r2SCAN+rVV10 predicts that the (331) surface of cubic BaCl2 in Fm-3m (ending in Cl over Ba) has an outer atoms move out from slab middle (Cl) of 0.03 Å. r2SCAN meta-GGA gives monoclinic Na$_{2}$LiAlF$_{6}$ in #14 (T/K = 300) a lattice thermal conductivity of 2.3 W/(m K), an isotopically pure lattice thermal conductivity of 2.3 W/(m K), a lattice thermal conductivity in 100 nm grains of 2.0 W/(m K), a lattice thermal diffusivity of 0.69 mm²/s, an isochoric heat capacity of 3.28 MJ/(m³ K) and a heat capacity weighted anharmonic linewidth percent of frequency of 5.3. r2SCAN meta-GGA predicts that orthorhombic YPd$_{2}$Zn$_{10}$ in #69 has a wavelength (dip in reflectance) of 390 nm and a reflectance (dip in reflectance) of 53 %. r2SCAN meta-GGA gives rhombohedral rubidium hexafluorobromate in #166 a bulk modulus of 17 GPa. HSE06 + SOC predicts that CB electrons in orthorhombic inverse perovskite Ca$_{3}$GeO in #62 has a Seebeck coefficient at 900 K (doping 1e+18 per cm³) of -298 μV/K, a Seebeck coefficient at 900 K (doping 1e+19 per cm³) of -333 μV/K and a Seebeck coefficient at 900 K (doping 1e+20 per cm³) of -162 μV/K. r2SCAN + SOC gives orthorhombic V$_{2}$NiPd$_{3}$ in #25 an orbital moments (spins along c, Ni) of 0.025 μB. r2SCAN+U gives double perovskite La$_{2}$NiPtO$_{6}$ a bulk modulus of 169 GPa. r2SCAN+rVV10 gives orthorhombic Cd$_{2}$ZnTe$_{2}$Se in #36 an electrons per atom (filled shells, Cd 4d) of 10, a band centre from the valence band top (filled shells, Cd 4d) of -8.29 eV, an electrons per atom (filled shells, Zn 3d) of 10, a band centre from the valence band top (filled shells, Zn 3d) of -6.68 eV, an electrons per atom (filled shells, Te 5s) of 1.9 and a band centre from the valence band top (filled shells, Te 5s) of -10.81 eV. r2SCAN meta-GGA predicts that SrMgPd2Zn2 in P-3m1 has a reflectance (450 nm) of 53 %, a reflectance (550 nm) of 79 %, a reflectance (633 nm) of 80 % and a reflectance (650 nm) of 79 %. r2SCAN and r2SCAN+rVV10 gives Se2S in C2 (remark: signs depend on the cell's orientation) a Pockels coefficient (r61) of -13.3 pm/V, a Pockels coefficient (r12) of -11.5 pm/V, a Pockels coefficient (r22) of 3.74 pm/V, a Pockels coefficient (r43) of -2.84 pm/V, a Pockels coefficient (r63) of -2.40 pm/V and a Pockels coefficient (r32) of -1.30 pm/V. HSE06 hybrid DFT predicts that the Sc$_\text{Zr}$ defect in t-zirconia has a transition level above valence band (+1/-1) of 1.50 eV and a transition level below conduction band (+1/-1) of 4.22 eV. r2SCAN meta-GGA gives cubic La$_{3}$Te$_{4}$ in #220 a formation energy of -1.9 eV per atom. r2SCAN+rVV10 predicts that triclinic C$_{7}$H$_{4}$CuN$_{4}$O$_{3}$ in #2 has an electrons per atom (filled shells, N 2p) of 3.7, a band centre from the valence band top (filled shells, N 2p) of -4.41 eV, an electrons per atom (filled shells, H 1s) of 0.4 and a band centre from the valence band top (filled shells, H 1s) of -8.46 eV. r2SCAN meta-GGA predicts that tetragonal Ca$_{2}$NiRh$_{3}$Sn$_{4}$ in #115 has a quadrupole coupling size (Ni) of 2.99 MHz and a highest NQR line (Ni) of 1.49 MHz. GGA-PBEsol predicts that hexagonal TiHfCAs in #186 has a lowest optical phonon at the zone centre (negative if imaginary) of 84.51 cm⁻¹, a resistivity from phonons at 300 K (in the basal plane) of 48.22 μΩ cm, a resistivity from phonons at 300 K (along c) of 38.79 μΩ cm, an electron-phonon coupling constant λ of 0.825 and an electrons' mean free path at 300 K of 3.049 nm. r2SCAN meta-GGA predicts that rhombohedral YBiO$_{3}$ in #161 (remark: signs depend on the cell's orientation) has an electrons' part of the Pockels coefficient (r33) of -1.10 pm/V, an electrons' part of the Pockels coefficient (r13) of -1.31 pm/V, an electrons' part of the Pockels coefficient (r51) of -1.35 pm/V and an electrons' part of the Pockels coefficient (r22) of -0.62 pm/V. HSE06 hybrid DFT gives orthorhombic BaLaCuSe$_{2}$S in #63 a computed band gap of 2.0 eV. DD-RSH-CAM predicts that the O$_\text{i}$ defect in monoclinic Sr$_{2}$Ge$_{3}$O$_{8}$ in #12 has a transition level above valence band (+2/+1) of 1.95 eV, a transition level below conduction band (+2/+1) of 4.53 eV, a transition level above valence band (+1/0) of 2.49 eV, a transition level below conduction band (+1/0) of 3.98 eV, a transition level above valence band (0/-2) of 4.34 eV and a transition level below conduction band (0/-2) of 2.13 eV. r2SCAN meta-GGA predicts that monoclinic calcium carbide-III has an electron effective mass of 0.52 electron masses. GAM predicts that Ca1 O6 Pb1 Sn1 Sr1 in No. 7 has a formation energy of -1.7 eV per atom. r2SCAN with HSE06 band edges predicts that Cr on Li's site in Li4TaNb3O12 in R3 (site 3a at 0 0 0.5, in the growth that favours it most) (remark: further charges may be stable) has a formation energy with Fermi level in mid gap of -2.66 eV. HSE06 hybrid DFT predicts that monoclinic IrAt$_{3}$ in #12 has a computed least direct gap of 1.94 eV, a computed band gap with spin-orbit coupling of 0.67 eV and a computed least direct gap with spin-orbit coupling of 0.95 eV. r2SCAN meta-GGA predicts that monoclinic Ag$_{2}$NbO$_{2}$(PO$_{4}$) in #12 has a mean Bader basin volume (Ag) of 19.2 Å³, a mean Bader basin volume (Nb) of 9.4 Å³, a mean Bader basin volume (P) of 2.8 Å³ and a mean Bader basin volume (O) of 13.8 Å³. r2SCAN meta-GGA predicts that AuCl in I41/amd has a magnetic moment of 0.0 μB per atom. r2SCAN+U gives trigonal Mn$_{2}$ScO$_{6}$ in #162 a width of hyperbolic range of 0.00 eV and a mean interband ε2 from 800 to 2500 nm of 6.5. r2SCAN meta-GGA gives monoclinic ordered In$_{0.125}$Al$_{0.875}$N in #8 a strongest Raman line of 733 cm-1, a strongest Raman line percent of area of 20, a strongest Raman line efficiency of 55 ×10⁻⁹ per cm per sr, a total Raman efficiency of 280 ×10⁻⁹ per cm per sr and a mean electronic permittivity of 4.50. r2SCAN meta-GGA predicts that triclinic Ag$_{2}$IrWO$_{6}$ in #2 (remark: the magnetic order is undecided) has a magnetic moment of 0.0 μB per atom. r2SCAN meta-GGA gives tetragonal BiMgO$_{2}$F in #99 (remark: signs depend on the cell's orientation) an electrons' part of the Pockels coefficient (r33) of 2.10 pm/V, an electrons' part of the Pockels coefficient (r51) of -0.91 pm/V and an electrons' part of the Pockels coefficient (r13) of -0.68 pm/V. r2SCAN meta-GGA predicts that La4Au2O in Cmce has a plasma frequency of 2.34 eV, a rms Fermi velocity of 2.49 ×10⁵ m/s, a resistivity times mean free path of 25.1 ×10⁻¹⁶ Ω m², a lowest plasma frequency of 1.42 eV, a highest plasma frequency of 2.84 eV and a resistivity times mean free path along best axis of 17.5 ×10⁻¹⁶ Ω m². r2SCAN+rVV10 gives triclinic NbH$_{10}$C$_{4}$OS$_{2}$Cl$_{3}$ in #1 a shear modulus of 6.2 GPa, a Young's modulus of 15.8 GPa, a Poisson ratio of 0.27, a density of 2.05 g/cm³, a hydrostatic bulk modulus of 11.5 GPa and a universal anisotropy index of 1.0. r2SCAN meta-GGA gives ZrNbC2 in R-3m a bulk modulus of 271 GPa. a learned potential, on slabs that it relaxed and DFT didn't predicts that orthorhombic Ge$_{2}$Te$_{2}$S in #43 has a mean surface energy of the equilibrium shape, from slabs that a learned potential relaxed and DFT didn't of 0.29 J/m², a share of the equilibrium shape on its main form of face, from slabs that a learned potential relaxed and DFT didn't of 86 %, a flatness of the equilibrium shape, from slabs that a learned potential relaxed and DFT didn't of 1.35, an elongation of the equilibrium shape, from slabs that a learned potential relaxed and DFT didn't of 1.46 and a sphericity of the equilibrium shape, from slabs that a learned potential relaxed and DFT didn't of 0.83.